DFT results

Task: estimate the PBE result for monoclinic Mn₃As₂P₁₀ (No. 14).
Answer: cell volume 467.7 Å³ and number of formula units Z 2

Task: estimate the PET-OMAD-S+D3(BJ) (machine-learned potential) result for MgO (Fm-3m).
Answer: unit cell volume (Z = 4) 73.10 Å³ and volume per atom 9.137 Å³

Task: estimate the HSE06 result for monoclinic Sr₂PbSnO₆ (No. 14).
Answer: unit cell volume 277.4 Å³, number of formula units Z 2 and volume per atom 13.87 Å³

Q: What does r²SCAN+U give for orthorhombic TaWO₄ (No. 65)?
A: The unit cell volume is 144.1 Å³, the number of formula units Z is 2 and the volume per atom is 12.01 Å³.

Q: What does PBEsol give for hexagonal FeNiSi (No. 194)?
A: The unit cell volume (Z = 2) is 64.10 Å³.

Q: What does PBEsol give for ZnGeTeO6 (P312)?
A: The unit cell volume is 97.52 Å³ and the number of formula units Z is 1.

Task: estimate the SevenNet-0 (machine-learned potential) result for NiAs-type IrSn.
Answer: unit-cell volume 80.28 Å³ and number of formula units Z 2

Task: estimate the r²SCAN+D3(BJ) result for Pd3Nb2S8 (P-3m1).
Answer: volume of the conventional unit cell 310.1 Å³ and number of formula units Z 1

Task: estimate the LDA result for LiLuNiSn (F-43m).
Answer: cell volume 249.4 Å³, number of atoms in the cell 16 and volume per atom 15.59 Å³

Task: estimate the r²SCAN+SOC result for tetragonal Ba₃BN₃ (No. 123).
Answer: cell volume (7 atoms) 147.7 Å³

Task: estimate the r²SCAN+rVV10 result for NpO2Br (P21/m).
Answer: volume of the conventional unit cell 162.5 Å³ and number of atoms in the cell 8

Q: What does PBE+U give for monoclinic Ba₂DyCoO₅ (No. 4)?
A: The unit cell volume (Z = 2) is 304.6 Å³.

Q: What does PET-MAD-S 1.6 (machine-learned potential) give for orthorhombic GeSi₃ (No. 67)?
A: The volume of the conventional unit cell is 351.5 Å³, the number of formula units Z is 4 and the volume per atom is 21.97 Å³.

Task: estimate the HISS result for C15 ScCo₂ (remark: doubtful).
Answer: unit-cell volume 343.5 Å³ and number of formula units Z 8

Task: estimate the HISS+SOC result for Pt2ZnPb2 (P-3m1).
Answer: cell volume (5 atoms) 107.5 Å³

Task: estimate the PBE+U result for tetragonal Gd₂NiIn₁₀ (No. 139).
Answer: cell volume (26 atoms) 699.7 Å³